r2SCAN predicts that CsCoTaTe4 (space group I-4) has a ρ of 5.47 g cm⁻³, an E_hull (compound itself excluded from the hull) of 46 meV per atom and a cohesive energy E_c of 3.75 eV atom⁻¹. In the lab, NdGaSb2 (tetragonal, I41/amd) shows a density of 7.209 g/cm³ (single crystal, calculated from X-ray cell). r2SCAN+rVV10 predicts that NdGaSb2 (space group No. 20) has a ρ of 7.16 g cm⁻³, an E_hull (compound itself excluded from the hull) of 42 meV per atom and a density of states at the Fermi level of 0.21 per eV per atom. r2SCAN+rVV10 predicts that half-Heusler LuNiSb (space group F-43m) has a ρ of 9.91 g cm⁻³, an E_hull (compound itself excluded from the hull) of -156 meV per atom and a cohesive energy E_c of 5.07 eV atom⁻¹. r2SCAN gives Ba2Ag2CoO2Se2 (space group No. 139) a ρ of 6.80 g cm⁻³, an E_hull (compound itself excluded from the hull) of 60 meV per atom and a cohesive energy E_c of 4.30 eV atom⁻¹. r2SCAN+rVV10 gives Rb4(N3)3I (space group P4/mbm) a ρ of 3.31 g cm⁻³, an E_hull (compound itself excluded from the hull) of 0 meV per atom and a cohesive energy E_c of 3.87 eV atom⁻¹. r2SCAN predicts that Pd2SbSe3 (space group P21) has a ρ of 7.51 g cm⁻³, an E_hull (compound itself excluded from the hull) of 39 meV per atom, a cohesive energy E_c of 3.40 eV atom⁻¹ and a density of states at the Fermi level of 0.51 per eV per atom. r2SCAN gives NaIr2As2 (space group No. 139) a ρ of 9.34 g cm⁻³, a cohesive energy E_c of 4.64 eV atom⁻¹ and a density of states at the Fermi level of 0.26 per eV per atom. PBE predicts that LaCoBN (space group No. 129) has a ρ of 7.17 g cm⁻³, an E_hull (compound itself excluded from the hull) of -23 meV per atom, a cohesive energy E_c of 6.12 eV atom⁻¹ and a density of states at the Fermi level of 0.25 per eV per atom. r2SCAN+rVV10 predicts that ordered GeTe0.75Se0.25 (space group No. 160) has a ρ of 5.92 g cm⁻³ and a cohesive energy E_c of 3.37 eV atom⁻¹. In the lab, Ba2TiO4 (P21/c) shows a density of 5.3 g/cm³ (pycnometric). r2SCAN gives Ba2TiO4 (barium orthotitanate) (space group No. 12) a ρ of 5.18 g cm⁻³, an E_hull (compound itself excluded from the hull) of 11 meV per atom and a cohesive energy E_c of 6.15 eV atom⁻¹. PBE gives Cs3CrO4F (space group No. 140) a ρ of 4.25 g cm⁻³, an E_hull (compound itself excluded from the hull) of 1 meV per atom and a cohesive energy E_c of 4.40 eV atom⁻¹. When AgNO2 (Imm2) is measured, the density is 4453 kg/m³ (298 K). r2SCAN gives AgNO2 (silver nitrite) (space group No. 44) a ρ of 4.76 g cm⁻³, an E_hull (compound itself excluded from the hull) of 102 meV per atom and a cohesive energy E_c of 3.49 eV atom⁻¹. r2SCAN predicts that RbCa2Ta3O10 (space group P4/mmm) has a ρ of 6.27 g cm⁻³ and a cohesive energy E_c of 6.72 eV atom⁻¹. r2SCAN gives ScTc (space group No. 51) a ρ of 6.92 g cm⁻³, a cohesive energy E_c of 5.17 eV atom⁻¹ and a density of states at the Fermi level of 1.21 per eV per atom. PBEsol predicts that SrPbW2O8 (space group No. 82) has a ρ of 7.461 g cm⁻³, an average nearest-neighbour interatomic distance of 1.928 Å, a lattice parameter a of 5.444 Å, a length of lattice vector c of 11.87 Å, a mean Pb–neighbor distance (8 nearest neighbors) of 2.602 Å and a mean Sr–neighbor distance (8 nearest neighbors) of 2.582 Å. r2SCAN+rVV10 gives IrSBr (space group No. 148) a ρ of 8.46 g cm⁻³, an E_hull (compound itself excluded from the hull) of 30 meV per atom and a cohesive energy E_c of 4.48 eV atom⁻¹.